{"compound": "Ge2SeS", "space_group": "P21/m", "system": "S vacancy", "method": "r²SCAN+rVV10 with HSE06 band edges", "zero phonon line (electron capture at charge +2) [eV]": 1.08, "relaxation energy (electron capture at charge +2) [eV]": 0.50, "mean phonon energy (electron capture at charge +2) [meV]": 10, "lower bound on the Huang Rhys factor (electron capture at charge +2)": 51.4, "classical barrier to nonradiative capture (electron capture at charge +2) [eV]": 0.17, "emission peak if radiative (electron capture at charge +2) [eV]": 0.58}
{"compound": "Ta2Mo2O11", "space_group": "R-3m, rhombohedral", "system": "vacant oxygen site (Va_O), site multiplicity 18, Wyckoff letter h, frac. coords 0.16 0.84 0.08", "method": "r²SCAN+rVV10 with HSE06 band edges", "remark": "further charges may be stable", "zero phonon line (hole capture at charge +1) [eV]": 3.30, "relaxation energy (hole capture at charge +1) [eV]": 1.23, "mean phonon energy (hole capture at charge +1) [meV]": 83, "lower bound on the Huang Rhys factor (hole capture at charge +1)": 14.9, "classical barrier to nonradiative capture (hole capture at charge +1) [eV]": 0.87, "emission peak if radiative (hole capture at charge +1) [eV]": 2.07}
{"compound": "hexagonal perovskite Ba5Ta4O15", "system": "vanadium incorporated on the tantalum sublattice, 2c position, (x, y, z) = (0, 0, 0.31)", "method": "r²SCAN with HSE06 band edges", "zero phonon line (electron capture at charge +3) [eV]": 3.78, "relaxation energy (electron capture at charge +3) [eV]": 1.15, "mean phonon energy (electron capture at charge +3) [meV]": 83, "lower bound on the Huang Rhys factor (electron capture at charge +3)": 13.8, "classical barrier to nonradiative capture (electron capture at charge +3) [eV]": 1.51, "emission peak if radiative (electron capture at charge +3) [eV]": 2.63}
{"compound": "Y4Ti3GeO14", "space_group": "R-3m, rhombohedral", "system": "vanadium incorporated on the titanium sublattice", "method": "r²SCAN with HSE06 band edges", "zero phonon line (hole capture at charge 0) [eV]": 2.35, "relaxation energy (hole capture at charge 0) [eV]": 0.84, "mean phonon energy (hole capture at charge 0) [meV]": 74, "lower bound on the Huang Rhys factor (hole capture at charge 0)": 11.3, "classical barrier to nonradiative capture (hole capture at charge 0) [eV]": 0.69, "emission peak if radiative (hole capture at charge 0) [eV]": 1.52}
{"compound": "Mg2CdZnSe4", "space_group": "I-42m, tetragonal", "system": "vacant zinc site (Va_Zn)", "method": "r²SCAN+rVV10 with HSE06 band edges", "remark": "further charges may be stable", "zero phonon line (electron capture at charge -1) [eV]": 1.16, "relaxation energy (electron capture at charge -1) [eV]": 0.48, "mean phonon energy (electron capture at charge -1) [meV]": 24, "lower bound on the Huang Rhys factor (electron capture at charge -1)": 19.8, "classical barrier to nonradiative capture (electron capture at charge -1) [eV]": 0.24, "emission peak if radiative (electron capture at charge -1) [eV]": 0.68}
{"compound": "Sr5P8", "space_group": "C2/m, monoclinic", "system": "oxygen incorporated on the phosphorus sublattice (O_P), atomic position 4i: 0.29, 0, 0.74", "method": "r²SCAN+rVV10 with HSE06 band edges", "zero phonon line (electron capture at charge 0) [eV]": 1.13, "relaxation energy (electron capture at charge 0) [eV]": 0.44, "mean phonon energy (electron capture at charge 0) [meV]": 36, "lower bound on the Huang Rhys factor (electron capture at charge 0)": 12.2, "classical barrier to nonradiative capture (electron capture at charge 0) [eV]": 0.28, "emission peak if radiative (electron capture at charge 0) [eV]": 0.69}
{"compound": "Zn2GeSiN4", "space_group": "P2_1, monoclinic", "system": "vacant zinc site (Va_Zn), at (0.08, 0, 0.37), Wyckoff 2a", "method": "r²SCAN with HSE06 band edges", "remark": "further charges may be stable", "zero phonon line (electron capture at charge -1) [eV]": 2.45, "relaxation energy (electron capture at charge -1) [eV]": 0.68, "mean phonon energy (electron capture at charge -1) [meV]": 73, "lower bound on the Huang Rhys factor (electron capture at charge -1)": 9.3, "classical barrier to nonradiative capture (electron capture at charge -1) [eV]": 1.16, "emission peak if radiative (electron capture at charge -1) [eV]": 1.77}
{"compound": "2H-MoS2", "system": "sulfur-on-molybdenum antisite defect (S_Mo)", "method": "DD-RSH-CAM", "zero phonon line (hole capture at charge -1) [eV]": 0.78, "relaxation energy (hole capture at charge -1) [eV]": 0.04, "emission peak if radiative (hole capture at charge -1) [eV]": 0.74, "emission width at 300 K (hole capture at charge -1) [eV]": 0.11}
{"compound": "Sr2ZnSbP", "space_group": "P2_1/m, monoclinic", "system": "oxygen incorporated on the antimony sublattice (O_Sb)", "method": "r²SCAN+rVV10 with HSE06 band edges", "zero phonon line (electron capture at charge +1) [eV]": 0.59, "classical barrier to nonradiative capture (electron capture at charge +1) [eV]": 0.03}
{"compound": "Be2Sn2As3P", "space_group": "C2, monoclinic", "system": "chromium incorporated on the tin sublattice (Cr_Sn)", "method": "r²SCAN with HSE06 band edges", "zero phonon line (electron capture at charge 0) [eV]": 0.71, "relaxation energy (electron capture at charge 0) [eV]": 0.19, "mean phonon energy (electron capture at charge 0) [meV]": 34, "lower bound on the Huang Rhys factor (electron capture at charge 0)": 5.5, "classical barrier to nonradiative capture (electron capture at charge 0) [eV]": 0.36, "emission peak if radiative (electron capture at charge 0) [eV]": 0.52}
{"compound": "Au2O3", "space_group": "Fdd2", "system": "interstitial O", "method": "r²SCAN with HSE06 band edges", "zero phonon line (electron capture at charge +1) [eV]": 2.14, "relaxation energy (electron capture at charge +1) [eV]": 0.75, "mean phonon energy (electron capture at charge +1) [meV]": 25, "lower bound on the Huang Rhys factor (electron capture at charge +1)": 29.9, "classical barrier to nonradiative capture (electron capture at charge +1) [eV]": 0.64, "emission peak if radiative (electron capture at charge +1) [eV]": 1.39}
{"compound": "pyrite-type MgTe2", "system": "oxygen incorporated on the tellurium sublattice (O_Te)", "method": "r²SCAN+rVV10 with HSE06 band edges", "zero phonon line (electron capture at charge -1) [eV]": 0.94, "relaxation energy (electron capture at charge -1) [eV]": 0.34, "mean phonon energy (electron capture at charge -1) [meV]": 30, "lower bound on the Huang Rhys factor (electron capture at charge -1)": 11.1, "classical barrier to nonradiative capture (electron capture at charge -1) [eV]": 0.27, "emission peak if radiative (electron capture at charge -1) [eV]": 0.60}
{"compound": "rocksalt MgS", "system": "zinc incorporated on the magnesium sublattice (Zn_Mg)", "method": "r²SCAN with HSE06 band edges", "zero phonon line (electron capture at charge +1) [eV]": 3.65}
{"compound": "CdZnTe2", "space_group": "Cm, monoclinic", "system": "tellurium-on-zinc antisite defect (Te_Zn), at (0.75, 0, 0.42), Wyckoff 2a", "method": "r²SCAN+rVV10 with HSE06 band edges", "zero phonon line (hole capture at charge -1) [eV]": 0.95, "relaxation energy (hole capture at charge -1) [eV]": 0.57, "mean phonon energy (hole capture at charge -1) [meV]": 6, "lower bound on the Huang Rhys factor (hole capture at charge -1)": 103.7, "classical barrier to nonradiative capture (hole capture at charge -1) [eV]": 0.06}
{"compound": "MgPdPt2O6", "space_group": "Cmmm, orthorhombic", "system": "iron incorporated on the magnesium sublattice (Fe_Mg)", "method": "r²SCAN with HSE06 band edges", "zero phonon line (electron capture at charge +1) [eV]": 1.31, "relaxation energy (electron capture at charge +1) [eV]": 0.14, "emission peak if radiative (electron capture at charge +1) [eV]": 1.17, "emission width at 300 K (electron capture at charge +1) [eV]": 0.20}
{"compound": "alpha′-Ga2S3", "space_group": "Cc, monoclinic", "system": "sulfur-on-gallium antisite defect (S_Ga), at (0, 0.07, 0), Wyckoff 4a", "method": "r²SCAN with HSE06 band edges", "remark": "further charges may be stable", "zero phonon line (electron capture at charge 0) [eV]": 1.94, "relaxation energy (electron capture at charge 0) [eV]": 0.58, "mean phonon energy (electron capture at charge 0) [meV]": 31, "lower bound on the Huang Rhys factor (electron capture at charge 0)": 18.7, "classical barrier to nonradiative capture (electron capture at charge 0) [eV]": 0.80, "emission peak if radiative (electron capture at charge 0) [eV]": 1.36}
{"compound": "BaTaF7", "space_group": "Pa-3", "system": "F vacancy, site 24d at 0.1 0.13 0.77", "method": "r²SCAN with HSE06 band edges", "zero phonon line (hole capture at charge 0) [eV]": 6.63, "relaxation energy (hole capture at charge 0) [eV]": 1.96, "emission peak if radiative (hole capture at charge 0) [eV]": 4.67, "emission width at 300 K (hole capture at charge 0) [eV]": 0.83}
{"compound": "β-Ge3N4", "space_group": "P6_3/m, hexagonal", "system": "carbon incorporated on the nitrogen sublattice (C_N), site multiplicity 6, Wyckoff letter h, frac. coords 0.33 0.3 0.25", "method": "r²SCAN with HSE06 band edges", "zero phonon line (hole capture at charge -1) [eV]": 1.89, "relaxation energy (hole capture at charge -1) [eV]": 0.65, "mean phonon energy (hole capture at charge -1) [meV]": 62, "lower bound on the Huang Rhys factor (hole capture at charge -1)": 10.5, "classical barrier to nonradiative capture (hole capture at charge -1) [eV]": 0.60, "emission peak if radiative (hole capture at charge -1) [eV]": 1.24}
{"compound": "rocksalt SrSe", "space_group": "Fm-3m, cubic", "system": "sodium incorporated on the strontium sublattice (Na_Sr)", "method": "r²SCAN+rVV10 with HSE06 band edges", "remark": "further charges may be stable", "zero phonon line (electron capture at charge 0) [eV]": 2.67, "relaxation energy (electron capture at charge 0) [eV]": 0.37, "mean phonon energy (electron capture at charge 0) [meV]": 20, "lower bound on the Huang Rhys factor (electron capture at charge 0)": 18.6, "classical barrier to nonradiative capture (electron capture at charge 0) [eV]": 3.61, "emission peak if radiative (electron capture at charge 0) [eV]": 2.30}
{"compound": "perovskite SrSnO3", "space_group": "Pnma, orthorhombic", "system": "vacant oxygen site (Va_O), 4c position, (x, y, z) = (0.49, 0.25, 0.57)", "method": "r²SCAN with HSE06 band edges", "remark": "further charges may be stable", "zero phonon line (hole capture at charge +1) [eV]": 2.51, "mean phonon energy (hole capture at charge +1) [meV]": 47, "emission peak if radiative (hole capture at charge +1) [eV]": 1.50}
{"compound": "AcCl3", "space_group": "P6_3/m, hexagonal", "system": "magnesium incorporated on the actinium sublattice (Mg_Ac)", "method": "r²SCAN+rVV10 with HSE06 band edges", "zero phonon line (electron capture at charge 0) [eV]": 4.48, "relaxation energy (electron capture at charge 0) [eV]": 1.69, "emission peak if radiative (electron capture at charge 0) [eV]": 2.79, "emission width at 300 K (electron capture at charge 0) [eV]": 0.72}
{"compound": "Ag2MgSnSe4", "space_group": "I-4, tetragonal", "system": "vacant selenium site (Va_Se)", "method": "r²SCAN+rVV10 with HSE06 band edges", "remark": "further charges may be stable", "zero phonon line (electron capture at charge +1) [eV]": 1.05, "relaxation energy (electron capture at charge +1) [eV]": 0.40, "mean phonon energy (electron capture at charge +1) [meV]": 17, "lower bound on the Huang Rhys factor (electron capture at charge +1)": 23.7, "classical barrier to nonradiative capture (electron capture at charge +1) [eV]": 0.25, "emission peak if radiative (electron capture at charge +1) [eV]": 0.64}
{"compound": "Ba2ScO3F", "space_group": "I4mm", "system": "O vacancy, site 4b at 0 0.5 0.14", "method": "r²SCAN with HSE06 band edges", "remark": "further charges may be stable", "zero phonon line (hole capture at charge +1) [eV]": 2.83, "mean phonon energy (hole capture at charge +1) [meV]": 49}
{"compound": "La6MoO12", "space_group": "R-3, rhombohedral", "system": "fluorine incorporated on the oxygen sublattice (F_O), 18f lattice site located at 0.04, 0.18, 0.89", "method": "r²SCAN with HSE06 band edges", "remark": "further charges may be stable", "zero phonon line (hole capture at charge 0) [eV]": 2.66, "relaxation energy (hole capture at charge 0) [eV]": 0.96, "mean phonon energy (hole capture at charge 0) [meV]": 66, "lower bound on the Huang Rhys factor (hole capture at charge 0)": 14.7, "classical barrier to nonradiative capture (hole capture at charge 0) [eV]": 0.75, "emission peak if radiative (hole capture at charge 0) [eV]": 1.70}